Simulation summary

formula & space group & system & functional & remark & net magnetization [μB per atom] \\
\hline
barium iron oxide (Ba4Fe3O10) & Cmce & - & r2SCAN+U & - & 0.4 \\
Ba4CePu3O12 & Im-3m & - & r²SCAN & - & 0.0 \\
Ba(O2)3 & C2/c & - & r²SCAN & - & 0.0 \\
indium gallium aluminum oxide (InGa2AlO6) & P21/m & - & r²SCAN & - & 0.0 \\
Mn2B2Ge & Cmmm & - & r2SCAN-L & - & 0.3 \\
CdAlSbTe & R3m & - & HSEsol & - & 0.0 \\
langasite-type Sr3Fe3TaSi2O14 & - & - & r2SCAN+U & the magnetic order is undecided & 0.2 \\
titanium ruthenium sulfide (TiRuS3) & C2/m & - & r2SCAN+rVV10 & - & 0.0 \\
lithium tantalum niobium oxide (Li2TaNbO4) & P-6m2 & - & r²SCAN & - & 0.0 \\
Li5Sr2Al5 intermetallic & Pmmm & - & r2SCAN+rVV10 & - & 0.0 \\
RhCoNi2Pt2 intermetallic & Cm & - & HISS & - & 1.0 \\
Ag2CoSnS4 & I-42m & -0.8% biaxial strain in the (100) plane & vdW-DF & - & 0.0 \\